Computed values

Formula	Space group	Method	Cell volume V (Z = 8) [Å³]
Sc2Sr3Si3O12	Ia-3d	DFT-r2SCAN	1976